r2SCAN meta-GGA gives diamond-cubic Ge (Fd-3m) a lattice thermal conductivity in its best direction at 300 K by the Boltzmann equation in r2SCAN of 62.24 W/(m K) and a rise in the lattice thermal conductivity in r2SCAN at 300 K with one isotope of each element of 13.6 %. r2SCAN meta-GGA predicts that Li3Hf4Ni4In3Sn (R3m) (temperature: 300) has a lattice thermal conductivity in its best direction at 300 K by the Boltzmann equation in r2SCAN of 8.23 W/(m K), a mean lattice thermal conductivity with one isotope of each element at 300 K by the Boltzmann equation in r2SCAN of 8.09 W/(m K), a share of the heat-carrying phonons' scattering that is by four-phonon collisions at 300 K by the Boltzmann equation in r2SCAN of 4.9 %, a free path beyond which half of the heat is carried at 300 K by the Boltzmann equation in r2SCAN of 66.1 nm, a lattice thermal conductivity along a at 300 K by the Boltzmann equation in r2SCAN of 7.86 W/(m K) and a lattice thermal conductivity along b at 300 K by the Boltzmann equation in r2SCAN of 7.86 W/(m K). r2SCAN meta-GGA predicts that trigonal Ag2InIrO4 (P-31m) (temperature: 300, grain: 50) has a lattice thermal conductivity in its best direction at 300 K by the Boltzmann equation in r2SCAN of 19.43 W/(m K), a mean lattice thermal conductivity with one isotope of each element at 300 K by the Boltzmann equation in r2SCAN of 17.98 W/(m K), a share of the heat-carrying phonons' scattering that is by four-phonon collisions at 300 K by the Boltzmann equation in r2SCAN of 15.1 %, a free path beyond which half of the heat is carried at 300 K by the Boltzmann equation in r2SCAN of 78.5 nm, a lattice thermal conductivity along a at 300 K by the Boltzmann equation in r2SCAN of 19.43 W/(m K) and a lattice thermal conductivity along b at 300 K by the Boltzmann equation in r2SCAN of 19.43 W/(m K). r2SCAN meta-GGA predicts that hexagonal YAgO2 (P63/mmc) (temperature: 300) has a lattice thermal conductivity in its best direction at 300 K by the Boltzmann equation in r2SCAN of 25.25 W/(m K), a mean lattice thermal conductivity with one isotope of each element at 300 K by the Boltzmann equation in r2SCAN of 18.30 W/(m K), a share of the heat-carrying phonons' scattering that is by four-phonon collisions at 300 K by the Boltzmann equation in r2SCAN of 21.3 %, a free path beyond which half of the heat is carried at 300 K by the Boltzmann equation in r2SCAN of 80.8 nm, a lattice thermal conductivity along a at 300 K by the Boltzmann equation in r2SCAN of 14.59 W/(m K) and a lattice thermal conductivity along b at 300 K by the Boltzmann equation in r2SCAN of 14.59 W/(m K).